Within r2SCAN meta-GGA, Ti2GaC (space group R3m) is found to have a volume of the conventional unit cell (hexagonal axes) of 163.6 Å³ and a number of atoms in the cell of 12.